With r2SCAN+rVV10 with HSE06 band edges, we obtain for ScAl3N4(010) [Cm] [wurtzite (11-20)] grown on Ba3V2O8(0001) [R-3m] a valence band offset of ScAl3N4 with respect to Ba3V2O8 of 1.63 eV and a conduction band offset of ScAl3N4 with respect to Ba3V2O8 of 1.33 eV.

Calculations on RbCu2TaTe4 [Ama2] with r2SCAN+rVV10 yield a minimum copper–tellurium bond distance d_min of 2.58 Å, a minimum tantalum–tellurium bond distance d_min of 2.61 Å and a minimum rubidium–tellurium bond distance d_min of 3.61 Å.

Calculations on AuNaSe3U [Cmcm] with r2SCAN+rVV10 shifted to the HSE06 gap yield an index of refraction along a at a wavelength of 589 nm of 3.22, a nb(589 nm) of 2.74 and an index of refraction along c at a wavelength of 589 nm of 3.13.

Calculations on a H vacancy in CuH3Na2 [Cmce] (8f site at (0, 0.16, 0.95), in equilibrium with the host's decomposition products) with r2SCAN with HSE06 band edges (remark: further charges may be stable) yield a defect formation energy at mid-gap of 1.14 eV.

Calculations on Mn6Fe7 [I4/mmm] (double counting: fixed, bands: pbesol, kelvin: 600) with PBEsol+DMFT at 600 K with a fixed double counting, paramagnetic yield a PM-state E_gap (DMFT) of 0.0 eV, a largest long-lived local moment along one axis in paramagnetic DMFT of 3.09 Bohr magnetons and a maximum DMFT instantaneous local moment √⟨m_z²⟩ of 3.40 Bohr magnetons.

With r²SCAN, we obtain for Ge3Ni2Y3 [Cmcm] a minimum nickel–germanium bond distance d_min of 2.40 Å and a minimum yttrium–germanium bond distance d_min of 2.94 Å.

Calculations on CsCuIrS3 [P2_1/m] with HSE yield a calculated band gap with SOC of 0.00 eV.

With r²SCAN, we obtain for CoMgNiZr [F-43m] a largest local spin moment inside an integration sphere of 1.46 Bohr magnetons.